DFT results

PBEsol gives Y2AlBN4 (space group P-6m2) a volume of the unit cell of 111.9 Å³, a number of formula units Z of 1 and a volume per atom of 13.98 Å³.
PBE+D3(BJ) gives TiSSe (space group P3m1, No. 156) a volume of the unit cell of 173.7 Å³ and a number of formula units Z of 3.
HSE06 gives Na2MgSiO4 (space group Pc, No. 7) a volume of the unit cell (Z = 2) of 202.7 Å³ and a volume per atom of 12.67 Å³.
PBEsol predicts that GaFeO3 (space group Pm-3m, No. 221) has a volume of the unit cell (Z = 1) of 49.69 Å³.
HSEsol gives PtSb2 (space group Fm-3m, No. 225) a volume of the unit cell (Z = 4) of 277.5 Å³.
r²SCAN gives Li2ThN2 (space group P-3m1, No. 164) a volume of the unit cell (5 atoms) of 65.00 Å³.
rVV10 predicts that VCr2Se2Te4 (space group C2/m) has a volume of the unit cell (Z = 2) of 446.5 Å³.
r²SCAN+U predicts that HgMnTeO6 (space group P312, No. 149) has a volume of the unit cell of 111.0 Å³ and a number of atoms in the cell of 9.
PBEsol predicts that ordered ZnS0.25Se0.75 (space group I-42m, No. 121) has a volume of the unit cell (16 atoms) of 344.3 Å³.
PET-OMAD-S (machine-learned potential) gives Cd2Zn2Se3Te (space group Pm, No. 6) a volume of the unit cell of 212.7 Å³ and a number of formula units Z of 1.
optB86b-vdW predicts that perovskite NaWO3 has a volume of the unit cell (5 atoms) of 59.32 Å³.
r²SCAN gives ordered CuAlTe0.5Se0.5S (space group P1, No. 1) a volume of the unit cell of 339.3 Å³ and a number of atoms in the cell of 16.
r²SCAN+rVV10 gives MoI3 (space group C2/m, No. 12) a volume of the unit cell (Z = 4) of 570.1 Å³ and a volume per atom of 35.63 Å³.
r²SCAN+rVV10 gives Ba2NdAlO5 (space group P21, No. 4) a volume of the unit cell (Z = 2) of 296.5 Å³.
r²SCAN predicts that ScCu2AlO4 (space group P-3m1, No. 164) has a volume of the unit cell of 90.46 Å³ and a number of atoms in the cell of 8.
r²SCAN gives V2FeIr (space group Pmmm, No. 47) a volume of the unit cell (80 atoms) of 1058 Å³ and a volume per atom of 13.23 Å³.